Computed values

compound  space group  system  functional  remark  harmonic mean of the directional hole effective masses [m0]
Ga2Al2SiO8  C2/m  +1.6% biaxial strain in the (001) plane, other dimensions held  GGA-PBE  doubtful  3.663